Computed values

* Cd2SeS (Pmc2_1): r2SCAN conventional cell volume 216.6 Å³, number of atoms in the cell 8